| crystal | symmetry | method | result |
|---|---|---|---|
| SiC (silicon carbide) | C2/m, monoclinic | GGA-PBEsol | conventional cell volume (Z = 8) 171.8 Å³ |
| Zr3HfO8 | P-43m, cubic | SevenNet-l3i5 (machine-learned potential) | cell volume V 137.8 Å³; number of formula units Z 1 |
| chalcopyrite-type zinc tin antimonide | - | PET-MAD-S 1.6 (machine-learned potential) | unit cell volume (Z = 4) 503.0 Å³ |
| BeCd2Te3 | Cmc21 | PET-OMat-S+D3(BJ) (machine-learned potential) | unit cell volume (Z = 4) 710.5 Å³ |
| LiBe2AlS4 | Pmn21, orthorhombic | GGA-PBE | unit-cell volume 272.3 Å³; number of atoms in the cell 16 |
| ordered Mg0.4Cd0.6Te | Imm2, orthorhombic | MACE-MPA-0 (machine-learned potential) | unit-cell volume 718.8 Å³; number of atoms in the cell 20 |
| Y3InS6 | Pnnm | r2SCAN meta-GGA | volume of the conventional unit cell 856.0 Å³; number of formula units Z 4 |
| Ga5AlSb6 | Pm, monoclinic | GGA-PBEsol | cell volume V 344.4 Å³; number of formula units Z 1; volume per atom 28.70 Å³ |
| Hf3TiC3N | Amm2, orthorhombic | PET-MAD-S 1.6 (machine-learned potential) | unit cell volume 187.9 Å³; number of formula units Z 2; volume per atom 11.74 Å³ |
| Na4Nb4Mo5O27 | C2 | r2SCAN meta-GGA | conventional cell volume (160 atoms) 2069 Å³ |
| In2Ga2AlAs5 | Imm2 | DFT-LDA | unit-cell volume 486.0 Å³; number of formula units Z 2; volume per atom 24.30 Å³ |
| CaY2SnN | P4/mmm | GGA-PBEsol | volume of the unit cell 107.8 Å³; number of atoms in the cell 5 |
| Ba2InTe4 | P21/m, monoclinic | GGA-PBEsol | unit cell volume (14 atoms) 511.9 Å³; volume per atom 36.56 Å³ |
| NiAs-type PtSn | P63/mmc | DFT-LDA | unit cell volume 79.25 Å³; number of atoms in the cell 4 |
| Ta5B6 | Cmmm, orthorhombic | r2SCAN meta-GGA | unit cell volume (22 atoms) 234.7 Å³ |
| RuCu | P4mm, tetragonal | vdW-DF | unit cell volume (6 atoms) 82.36 Å³ |
| C24H36N2O6S2 | P-1, triclinic | r2SCAN+rVV10 | unit cell volume (Z = 1) 608.3 Å³ |
| ScZrRu2 | P4/mmm | r2SCAN+rVV10 | unit cell volume (4 atoms) 66.94 Å³; volume per atom 16.73 Å³ |
| AlPS4 (aluminum thiophosphate) | I222, orthorhombic | PET-MAD-S 1.6+D3(BJ) (machine-learned potential) | volume of the unit cell (Z = 2) 294.8 Å³ |
| Fe2OsIr | Fm-3m | r2SCAN meta-GGA | conventional cell volume (Z = 4) 211.7 Å³; volume per atom 13.23 Å³ |
| Mg2HfSiO6 | R3 | SevenNet-0 (machine-learned potential) | conventional cell volume (hexagonal axes) 309.2 Å³; number of formula units Z 3 |
| Al2AsP | Pmc21 | r2SCAN meta-GGA | conventional cell volume (8 atoms) 173.1 Å³ |
| PbZr2O2 | I4/mmm, tetragonal | GGA-PBEsol | unit cell volume (Z = 2) 159.5 Å³ |
| Mn11Fe2Al2Si3 | I-4m2, tetragonal | r2SCAN meta-GGA | volume of the conventional unit cell 884.9 Å³; number of atoms in the cell 72 |
| Sr2HfSnO6 | P4/mcc, tetragonal | MACE-MPA-0 (machine-learned potential) | conventional cell volume 276.1 Å³; number of atoms in the cell 20; volume per atom 13.80 Å³ |
| YScPt2Ag2 | Pm | HSE06 hybrid DFT | volume of the conventional unit cell 116.2 Å³; number of atoms in the cell 6 |
| Cs4K3BaCl8 | R-3m, rhombohedral | r2SCAN+rVV10 | unit cell volume (hexagonal axes, Z = 3) 1720 Å³ |
| Cs8WMo3O16 | Pm, monoclinic | HSE06 hybrid DFT | conventional cell volume 677.0 Å³; number of atoms in the cell 28 |
| AsPS3 | Pc, monoclinic | r2SCAN+D3(BJ) | unit cell volume (Z = 4) 461.7 Å³ |
| Sc2Te2S | R-3m | rev-vdW-DF2 | unit cell volume (hexagonal axes, Z = 3) 378.7 Å³; volume per atom 25.25 Å³ |
| Sr2IrAuIn4 | Amm2, orthorhombic | PET-OMat-S (machine-learned potential) | cell volume 409.2 Å³; number of formula units Z 2; volume per atom 25.57 Å³ |
| WCu7 | Fm-3m, cubic | BEEF-vdW | unit cell volume 415.3 Å³; number of atoms in the cell 32 |